With r²SCAN+rVV10, we obtain for PdNaCsP₂ [Cmcm] a density of 4.34 g/cm³ and an atomization energy per atom of 3.31 eV/atom.